First-principles data

At the DFT-PBEsol level, Ti$_6$GeSi$_2$ (P$\bar{6}$2m, #189) shows a volume of the unit cell (Z = 1) of 139.6 Å³.